DFT results

Hg₄ZnTe₅(11-26) slab (space group R3m) by r2SCAN+rVV10 -> E_surf 0.3 J/m2
chalcopyrite CdGeAs2 (space group I-42d), (116) surface by r²SCAN -> E_surf 0.6 J/m2
Zn2SnS4 (space group I-4), (112) surface by r²SCAN -> E_surf 0.6 J/m2
Y2PtS (space group Cmcm), (010) surface by r²SCAN -> E_surf 0.6 J/m2
Cu₄CdZnGe₂O₈(100) slab (space group Pbcm) by r²SCAN -> E_surf 0.7 J/m2
pyrite-type ZnS₂(100) slab, S-terminated, with Zn beneath by r²SCAN -> E_surf 0.3 J/m2
Li₂PdAl(111) slab (space group F-43m) by PBEsol -> E_surf 0.9 J/m2
ZnHfN₂(011) slab (space group Pna2₁) by r²SCAN (remark: may be polar) -> E_surf 1.9 J/m2
Mn₃Pd₇(100) slab (space group C2/m) by r²SCAN -> E_surf 1.7 J/m2
BaRh₂In₅(010) slab (space group Immm), 19.5 Å thin film by r2SCAN+SOC (remark: doubtful: it includes the strain energy of another functional's geometry) -> E_surf 0.9 J/m2
NpTe(110) slab (space group Fm-3m), 6.5 Å thin film by MACE-MPA-0 (machine-learned potential) -> E_surf 0.8 J/m2
LiMnAlF₆(10-11) slab (space group P321) by r2SCAN+U (remark: may be polar) -> E_surf 0.8 J/m2
SrMo₂O₂(P₂O₇)₂(100) slab (space group P2₁/c), O-terminated, with half a plane of O, O, Mo and P beneath by r2SCAN+U -> E_surf 0.6 J/m2
Ge₂SeS(103) slab (space group P2₁/m), Se-terminated, with S beneath by r2SCAN+rVV10 -> E_surf 0.4 J/m2
MgV₄O₁₀(01-1) slab (space group P-1), terminated by O (out of VO), with V (out of VO) and O beneath by r2SCAN+U -> E_surf 0.7 J/m2
Cs₁₁LiPd₆I₁₂Cl₂₄(03-1) slab (space group P1) by r²SCAN -> E_surf 0.1 J/m2